formula, space group, case, theory, remark, result, lab value
ordered Hg0.5Cd0.5Se, "Cm, monoclinic", p-type conduction, r2SCAN + spin-orbit coupling, "The undoped crystal's own electrons and holes change the coefficient by 10 μV/K or more up to 10¹⁹ per cm³ at 300 K, up to 10¹⁹ at 600 K and up to 10²⁰ at 900 K, and the second set's often at heavier doping and lower temperature too. Those values, of which some even have their sign reversed, hang on the gap, and on giving electrons and holes the same relaxation time. r2SCAN usually makes a gap too narrow. HSE06 gives these bands a gap of 0.54 eV", Seebeck coefficient α for a doping density of 1e+18/cm³ at 900 K -77 uV/K; Seebeck coefficient α for a doping density of 1e+19/cm³ at 900 K 14 uV/K; Seebeck coefficient α for a doping density of 1e+20/cm³ at 900 K 253 uV/K; Seebeck coefficient α for a doping density of 1e+21/cm³ at 900 K 125 uV/K, -
Ta2C (tantalum hemicarbide), "P-31m, trigonal", -, r2SCAN meta-GGA, -, shear modulus of elasticity 149 GPa; E 381 GPa; Poisson's ratio 0.28; calculated density 15 g/cc; bulk modulus 283 GPa; universal anisotropy index (5G_V/G_R + K_V/K_R − 6) 0.12, Ta2C (P-3m1): density 15.1 g/cm³ (298 K)
SiPN3, Cc, at 300 K, r2SCAN meta-GGA, -, 50% thermal conductivity accumulation frequency 112 1/cm; 90% thermal conductivity accumulation frequency 239 1/cm, -
RbPTeO5, "P-1, triclinic", -, r2SCAN meta-GGA, -, average atomic basin volume of rubidium from Bader analysis 26.4 Å^3; average atomic basin volume of phosphorus from Bader analysis 2.9 Å^3; average atomic basin volume of tellurium from Bader analysis 18.7 Å^3; average atomic basin volume of oxygen from Bader analysis 16.3 Å^3, -